Computed values

the gold gallium silicide Au2GaSi2 (P-3m1, #164) was studied in DFT (r2SCAN), where its volume of the conventional unit cell (Z = 1) equals 105.2 Å³.